First-principles data

Q: What does SOGGA give for antiperovskite Ni3GaC?
A: The bulk modulus is 229 GPa.